We ran HSE06+SOC on GaAs/In0.4375Al0.5625P on GaAs(110) and found that its hole barrier from the first layer into the second is 0.796 eV, its theoretical first layer's gap is 1.30 eV and its theoretical second layer's gap is 2.20 eV.
When BaSn0.25Ti0.75O3/SrSn0.75Ti0.25O3 on BaSn0.25Ti0.75O3(001) is calculated with a dielectric-dependent hybrid+SOC, the hole barrier from the first layer into the second is 0.361 eV, the theoretical first layer's gap is 3.471 eV and the theoretical second layer's gap is 5.087 eV.
We ran a dielectric-dependent hybrid+SOC on β-Al0.25In0.25Ga1.5O3/β-In0.25Ga1.75O3, (−201) orientation, at the in-plane lattice constant of β-In0.25Ga1.75O3 (remark: this method failed a lab check: barrier for holes) and found that its hole barrier from the first layer into the second is 0.020 eV.
We ran HSE06+SOC on Ge/Si0.4375Ge0.46875Sn0.09375, (001) orientation, at the in-plane lattice constant of Ge and found that its hole barrier from the first layer into the second is 0.243 eV, its theoretical first layer's gap is 0.716 eV and its theoretical second layer's gap is 0.820 eV.
When Sr0.5Pb0.5Hf0.75Sn0.25O3/SrHfO3, (001) orientation, at the in-plane lattice constant of SrHfO3 is calculated with a dielectric-dependent hybrid+SOC, the hole barrier from the first layer into the second is 1.10 eV, the theoretical first layer's gap is 4.36 eV and the theoretical second layer's gap is 6.44 eV.
When Ge/In0.25Ga0.75As, (110) orientation, at the in-plane lattice constant of GaAs is calculated with HSE06+SOC, the hole barrier from the first layer into the second is 0.431 eV, the theoretical first layer's gap is 0.711 eV and the theoretical second layer's gap is 0.976 eV.
We ran HSE06+SOC on Al0.75Ga0.25N/Al0.25Ga0.75N, (10−10) orientation, at the in-plane lattice constant of Al0.9375Ga0.0625N (remark: this method failed a lab check: barrier for holes) and found that its hole barrier from the first layer into the second is -0.452 eV.
We ran a dielectric-dependent hybrid+SOC on SrSn0.5Ti0.5O3/AgNbO3, (001) orientation, at the in-plane lattice constant of SrTiO3 and found that its hole barrier from the first layer into the second is -1.23 eV, its theoretical first layer's gap is 5.31 eV and its theoretical second layer's gap is 2.18 eV.
We ran a dielectric-dependent hybrid+SOC on LaScO3/PbSn0.5Ti0.5O3, (001) orientation, at the in-plane lattice constant of PbSn0.5Ti0.5O3 and found that its hole barrier from the first layer into the second is -0.759 eV, its theoretical first layer's gap is 6.192 eV and its theoretical second layer's gap is 3.298 eV.
We ran a dielectric-dependent hybrid+SOC on LaAl0.5In0.5O3/SrTiO3, (001) orientation, at the in-plane lattice constant of SrTiO3 and found that its hole barrier from the first layer into the second is -0.349 eV, its theoretical first layer's gap is 6.431 eV and its theoretical second layer's gap is 3.447 eV.
We ran HSE06+SOC on CdSe0.5Te0.5/In0.5Ga0.5Sb, (110) orientation, at the in-plane lattice constant of In0.5Ga0.5Sb and found that its hole barrier from the first layer into the second is -0.999 eV, its theoretical first layer's gap is 1.19 eV and its theoretical second layer's gap is 0.241 eV.
We ran HSE06+SOC on MgSe/InP, (110) orientation, at the in-plane lattice constant of AlP0.5Sb0.5 and found that its hole barrier from the first layer into the second is -1.430 eV, its theoretical first layer's gap is 3.550 eV and its theoretical second layer's gap is 1.424 eV.
We ran HSE06+SOC on Al0.4375Ga0.5625N/Al0.75Ga0.25N, (0001) orientation, at the in-plane lattice constant of GaN (remark: this method failed a lab check: barrier for holes) and found that its hole barrier from the first layer into the second is 0.141 eV.
We ran a dielectric-dependent hybrid+SOC on Ba0.5Sr0.5HfO3/KTa0.5Nb0.5O3, (001) orientation, at the in-plane lattice constant of Sr0.5Pb0.5SnO3 and found that its hole barrier from the first layer into the second is -0.420 eV, its theoretical first layer's gap is 5.997 eV and its theoretical second layer's gap is 3.159 eV.
When Al0.5Ga0.5N/In0.0625Al0.9375N, (10−10) orientation, at the in-plane lattice constant of AlN is calculated with HSE06+SOC (remark: this method failed a lab check: barrier for holes), the hole barrier from the first layer into the second is 0.284 eV.
When GaN/In0.25Ga0.75N, (10−10) orientation, at the in-plane lattice constant of GaN is calculated with HSE06+SOC (remark: this method failed a lab check: barrier for holes), the hole barrier from the first layer into the second is -0.204 eV.